[r2SCAN meta-GGA] Ir3Ni2Th (No. 191): unit cell volume = 96.06 Å³, number of atoms in the cell = 6
[r²SCAN+rVV10] Ga2In3AsSb4 (No. 160): conventional cell volume (hexagonal axes) = 928.1 Å³, number of atoms in the cell = 30
[r²SCAN+rVV10] Mg3Si6P8 (P4332): unit-cell volume (68 atoms) = 1423 Å³, volume per atom = 20.92 Å³
[SevenNet-0 (machine-learned potential)] Ga2In2SiO8 (No. 12): cell volume (Z = 2) = 324.9 Å³
[r²SCAN+rVV10] Rb12O5F2 (No. 12): volume of the unit cell (Z = 2) = 970.1 Å³, volume per atom = 25.53 Å³
[r2SCAN meta-GGA] Hg3MgSeTe3 (No. 8): cell volume V = 536.6 Å³, number of atoms in the cell = 16
[optPBE-vdW] Zn2Sn2AsBiSb2 (No. 5): unit cell volume (16 atoms) = 515.5 Å³
[r2SCAN meta-GGA] GaIn2P3 (No. 156): unit cell volume = 286.9 Å³, number of formula units Z = 2
[r2SCAN meta-GGA] Sn3Ge7 (R3m): conventional cell volume (hexagonal axes) = 795.4 Å³, number of formula units Z = 3
[r2SCAN meta-GGA] RuTa2Si (No. 86): unit cell volume = 500.2 Å³, number of atoms in the cell = 32
[HSE06 hybrid DFT] Ga2ZnGeO6 (No. 146): cell volume V (hexagonal axes) = 289.5 Å³, number of formula units Z = 3
[DFT (PBEsol)] CuPdCo4 (No. 8): unit cell volume (Z = 2) = 136.4 Å³